DFT results

1. C2H3AgClN (P21/m), at 3 GPa: SG4 calculated E_gap 3.03 eV